DFT results

compound, space group, system, theory, remark, result, experiment
CdSbAs, R3m, -, hybrid DFT (HSE06), -, density of states within about 0.4 eV of the Fermi level 0.344 states/eV per atom, -
orthorhombic NbMoPt6, #25, -, DFT (r2SCAN), -, quadrupole coupling size (Mo) 1.05 MHz; highest NQR line (Mo) 0.291 MHz, -
cubic germanium(II) telluride, #225, -, the RPA on formation and cohesion (on r²SCAN's orbitals), -, cohesive energy by the RPA 3.00 eV per atom, GeTe (R3m): cohesive energy 3.05 eV per atom (heats of formation)
amorphous B56Al44 oxide, -, -, r²SCAN+rVV10, a learned potential made the glass, density 2.421 g/cm³; Young's modulus 77.674 GPa; mean coordination of the cations 3.688; mean bond length 1.599 Å; formation energy -2.802 eV/atom, -
P-3m1 Ca(OH)2(0001) on Fm-3m TiN(100), -, -, r²SCAN+rVV10, this method missed its lab check, static permittivity of the film's bulk crystal along the normal 4.34; electronic permittivity of the film's bulk crystal along the normal 2.49, -
hexagonal Hf3RhCo2Al3, #189, -, hybrid DFT (HSE06), doubtful: it includes the strain energy of another functional's geometry, formation energy -0.6 eV/atom, -
Ba4In5, P63/mmc, -, DFT (r2SCAN), -, magnetic moment 0.1 μB/atom, -
rhombohedral CaIn2TiO6, #146, -, DFT (r2SCAN), -, density 5.71 g/cm³; energy above competing phases 49 meV/atom; cohesive energy 5.46 eV/atom, -
tetragonal YAgS2, #113, -, DFT (r2SCAN), -, electron effective mass 0.53 m_e, -
BiMoN3, Pmc21, -, DFT (r2SCAN), without LO-TO splitting, highest zone-center phonon 918 cm-1, -
hexagonal Hf3Pd2ZnAl3, #189, -, DFT (r2SCAN), -, field gradient Vzz (Al) -1.52 ×10²¹ V/m²; field gradient's asymmetry (Al) 0.35; quadrupole coupling size (Al) 5.38 MHz; highest NQR line (Al) 1.58 MHz, -
(10-10) hexagonal Hf2PdAl3 surface, #194, -, DFT (r2SCAN), -, surface energy 1.9 J/m2, -
TlI-type stannous sulfide, -, -, HSE06 with spin–orbit coupling, -, "undoped conductivity over relaxation time (c, 300 K) 5.6e-05 ×10¹⁸ per Ω m s; undoped conductivity over relaxation time (c, 600 K) 0.030 ×10¹⁸ per Ω m s; undoped conductivity over relaxation time (c, 900 K) 0.32 ×10¹⁸ per Ω m s", -
hexagonal GaAl2P3, #186, "Va_{Ga}⁰, 36-atom supercell", r²SCAN+D3(BJ), "doubtful: the moment doesn't fit the electron count, so bands are partly filled on this k-mesh", net spin moment of the cell 1.155 μB; largest spin moment on one atom 0.261 μB, -
tetragonal ScAlGe2, #139, -, DFT (r2SCAN), -, unscreened plasma energy of free electrons 4.51 eV; least unscreened plasma energy over polarisations 3.86 eV; lowest plasmon 16.63 eV; sunlight absorbed by an opaque piece 35 %; daylight through a 10 nm film 12 %; width of hyperbolic range 0.00 eV, -
hexagonal HoMn6Sn6, #191, -, DFT (r2SCAN), -, states at the Fermi level per eV per atom of its element (Ho 5d) 0.56; states at the Fermi level per eV per atom of its element (Mn 3d) 0.66; states at the Fermi level per eV per atom of its element (Sn 5s) 0.024; states at the Fermi level per eV per atom of its element (Sn 5p) 0.26, -
orthorhombic ZrNbP, #62, -, DFT (r2SCAN), -, elastic constant (C44) 125 GPa; elastic constant (C55) 88.6 GPa; elastic constant (C66) 135 GPa, -
tetragonal ZnBeS2, #122, p-type conduction, HSE06 with spin–orbit coupling, -, "highest power factor over relaxation time (with a coefficient of at least 100 microvolt per K, 300 K) 16 ×10¹⁰ W/(m K² s)", -
monoclinic Rb3Cu2PdF9, #5, -, r²SCAN+U, -, energy above hull 15 meV/atom; density 5.02 g/cm³, -
orthorhombic CdPt3O6, #65, -, DFT (r2SCAN), -, energy above hull 0.0 meV/atom; cohesive energy 4.35 eV/atom; density 11.23 g/cm³; formation energy with spin-orbit coupling -0.851 eV/atom, -
monoclinic La3Ir2Ge4, #12, -, DFT (r2SCAN), -, absorption of a small sphere in water (400 to 700 nm) 15 μm²/μm³; absorption of a small sphere in water (700 to 1350 nm) 6.3 μm²/μm³, -
Sc2SbS, Pnma, (111) surface, DFT (r2SCAN), -, surface energy 0.9 J/m2, -
orthorhombic Ba2MnS3, #62, -, r²SCAN+rVV10, -, vibrational free energy (50 K) 29 meV/atom; vibrational free energy (100 K) 25 meV/atom; vibrational free energy (200 K) 5 meV/atom; vibrational free energy (298 K) -27 meV/atom; vibrational free energy (600 K) -166 meV/atom; vibrational free energy (1000 K) -409 meV/atom, -
B4C, Cm, at 600 K, DFT (r2SCAN), -, lattice thermal conductivity (a) 51 W/(m K); lattice thermal conductivity (b) 52 W/(m K); lattice thermal conductivity (c) 53 W/(m K), -